Computed values

With r²SCAN, from the elastic constants, we obtain for RhSnS (P21/c, #14) a polycrystalline longitudinal sound velocity of 5.46 km/s, a polycrystalline transverse sound velocity of 3.13 km/s and a Debye characteristic temperature from elastic data of 387 K.